Simulation summary

[r2SCAN] Gd3La13O24 (C2, no. 5), 155Gd Mössbauer effect: mean isomer shift against a source in SmPd3 = 0.52 mm/s